{"formula": "SrLuCu2Sb2", "sg": "P-3m1, No. 164", "xc": "DFT-r2SCAN", "formation energy [eV per atom]": -0.73}
{"formula": "Be2BO2N", "sg": "P3m1, No. 156", "xc": "DFT-PBE", "formation energy [eV per atom]": -2.14}
{"formula": "CsTl(BF4)2", "sg": "I-4m2, No. 119", "xc": "DFT-PBE", "formation energy [eV per atom]": -2.83}
{"formula": "FeNiPtGe", "sg": "Pmmm, No. 47", "xc": "DFT-r2SCAN", "formation energy [eV per atom]": -0.20}